## cubic Ti3Cu in Pm-3m, No. 221
MACE-MPA-0 (machine-learned potential) results
cell volume V: 62.38 Å³
number of formula units Z: 1
volume per atom: 15.59 Å³

## rhombohedral NaLaTe2 in R-3m, No. 166
r2SCAN meta-GGA results
unit cell volume (hexagonal axes): 419.0 Å³
number of formula units Z: 3
volume per atom: 34.92 Å³